Computed values

We ran r2SCAN+rVV10 on La6PtSe3S2 in No. 12 and found that its mean atoms-in-molecules (AIM) charge on La is 1.58 e, its mean atoms-in-molecules (AIM) charge on Pt is -1.97 e, its mean atoms-in-molecules (AIM) charge on Se is -1.45 e and its mean atoms-in-molecules (AIM) charge on S is -1.57 e.